Simulation summary

- MoMgSc2 [#47]: DFT (r2SCAN) Sc 3d partial density of states at the Fermi level per eV per Sc atom 0.89, Mo 4d partial density of states at the Fermi level per eV per Mo atom 1.27